Computed values

HfFe$_{2}$Si$_{2}$ (I4/mmm) was studied in DFT-r2SCAN, where its modulus of elasticity in shear equals 78 GPa and its tensile modulus equals 203 GPa.